First-principles data

ScIn2N3 [Imm2] by AM05 (remark: doubtful) -> mean electronic relative permittivity 7.156, long-wavelength refractive index (mean over directions) 2.675
ordered Cs0.5Rb0.5Se [Pmc21] by r²SCAN+D3(BJ) -> mean electronic relative permittivity 4.003, long-wavelength refractive index (mean over directions) 2.001
CsBaSb [P4/nmm] by GGA-PBEsol (remark: doubtful) -> mean electronic relative permittivity 6.925, long-wavelength refractive index (mean over directions) 2.631
BiSbO3 [Pna21] by GGA-PBEsol -> mean electronic relative permittivity 5.700, long-wavelength refractive index (mean over directions) 2.387